Computed values

With r²SCAN, we obtain for rhombohedral Si2GeSn [#160] a cell volume V (hexagonal axes) of 290.2 Å³ and a number of atoms in the cell of 12.

Calculations on rhombohedral In2Ga3As5 [#160] with GGA-PBEsol yield a cell volume V (hexagonal axes) of 745.8 Å³ and a number of formula units Z of 3.

With SevenNet-0 (machine-learned potential), we obtain for cubic GdNi4In [#216] a cell volume V (Z = 4) of 352.9 Å³ and a volume per atom of 14.71 Å³.

With GGA-PBEsol, we obtain for monoclinic Hf4Ni3Au [#6] a cell volume V (8 atoms) of 133.9 Å³.

With AM05, we obtain for wurtzite GaN [#186] a cell volume V (Z = 2) of 46.02 Å³.

With optB86b-vdW, we obtain for cubic PrB6 [#221] a cell volume V (Z = 1) of 70.91 Å³.

With HISS, we obtain for monoclinic Ag2Ga2SeTe3 [#5] a cell volume V (16 atoms) of 463.1 Å³.

Calculations on trigonal AuI [#154] with r²SCAN yield a cell volume V of 216.6 Å³, a number of atoms in the cell of 6 and a volume per atom of 36.10 Å³.

Calculations on trigonal MoSiGe [#153] with PET-OMat-S (machine-learned potential) yield a cell volume V (Z = 3) of 130.2 Å³.

Calculations on tetragonal ZrNCl [#129] with GGA-PBEsol yield a cell volume V of 101.6 Å³ and a number of atoms in the cell of 6.

With GGA-PBE, we obtain for rhombohedral KNbS3 [#160] a cell volume V (hexagonal axes, Z = 3) of 361.2 Å³ and a volume per atom of 24.08 Å³.

Calculations on triclinic Sr16Y7Bi8SnO48 [#2] with r²SCANh yield a cell volume V of 1174 Å³, a number of formula units Z of 1 and a volume per atom of 14.67 Å³.

With MACE-MPA-0 (machine-learned potential), we obtain for GaAlP2 [R3m] a cell volume V (hexagonal axes, 12 atoms) of 250.0 Å³.

With r²SCAN+U, we obtain for Pb4MnO5 [P21/m] a cell volume V of 391.0 Å³, a number of formula units Z of 2 and a volume per atom of 19.55 Å³.

With PET-OMat-S (machine-learned potential), we obtain for orthorhombic PtGe2 [#58] a cell volume V of 109.2 Å³ and a number of formula units Z of 2.

With r²SCAN+D4, we obtain for orthorhombic Ga2Se3 a cell volume V (10 atoms) of 247.4 Å³.

Calculations on cubic VMoMnGe [#216] with MACE-MPA-0 (machine-learned potential) (remark: not the ground state) yield a cell volume V (16 atoms) of 216.7 Å³ and a volume per atom of 13.54 Å³.

With r²SCAN, we obtain for cubic Mn4C [#221] a cell volume V (5 atoms) of 63.90 Å³.

Calculations on KLiSe [P-6m2] with SevenNet-0 (machine-learned potential) yield a cell volume V (3 atoms) of 79.35 Å³ and a volume per atom of 26.45 Å³.

Calculations on rhombohedral Be2NiPdO6 [#146] with PET-OMat-S (machine-learned potential) yield a cell volume V (hexagonal axes, Z = 3) of 271.8 Å³ and a volume per atom of 9.060 Å³.

Calculations on tetragonal TlSbO2 [#99] with PBEsol+D3(BJ) yield a cell volume V of 68.39 Å³ and a number of formula units Z of 1.

Calculations on orthorhombic TiMoSi2 [#62] with r²SCAN yield a cell volume V of 457.6 Å³, a number of formula units Z of 8 and a volume per atom of 14.30 Å³.

Calculations on orthorhombic SrMn3CuAs3 [#25] with r²SCAN yield a cell volume V of 160.6 Å³, a number of atoms in the cell of 8 and a volume per atom of 20.08 Å³.

Calculations on orthorhombic Al3BP4 [#38] with r²SCAN yield a cell volume V (Z = 2) of 291.4 Å³.